formula	space group	system	method	remark	result
tetragonal InGaSb2(100) [zincblende (110)]/c-BN(110) interface	-	-	r2SCAN+rVV10	-	separation work 0.31 J/m2; minimum interfacial distance 2.85 Å; interface dipole (ID) -0.78 eV
MoNi2	P6/mmm, #191	-	WC	-	lowest optical-branch frequency at the BZ center (negative for an imaginary mode) 46.09 1/cm
Ti3NS3	P21/m, #11	-	hybrid DFT (HSE06)	-	calculated energy gap 0.00 eV
CaBi2InO6	R3	-	DFT (r2SCAN)	-	width of the fully spin-polarized energy window below the VBM 0.45 eV; conduction band edge splitting ΔEc between spin channels 3.09 eV
Hf3Cu4Sn4	I-42m, #121	-	DFT (r2SCAN)	-	E_form -0.24 eV atom⁻¹
TlAlGeS3	P21/m, #11	-	r2SCAN shifted to the HSE06 gap	-	calculated absorption edge offset above Eg 0.35 eV; direct optical absorption onset E_onset at 10 μm⁻¹ 2.30 eV; linear absorption coefficient (direct transitions, 589 nm) 5.2 per μm; theoretical maximum power conversion efficiency of a 0.5 μm thick solar cell from direct absorption 21.1 %
InCr5Se8	C2/m	-	DFT (r2SCAN)	-	compression modulus 52 GPa
tetragonal ZnV2O4	-	tantalum dopant on a vanadium site, 1 in 8	DFT (r2SCAN)	not the ground state	DOS within ~0.4 eV of EF 0.300 states/eV per atom; spin polarization P close to the Fermi level 96.87 %; net magnetic moment of the simulation cell (spin only) 16 μB; max. atomic spin moment ms 2.000 μB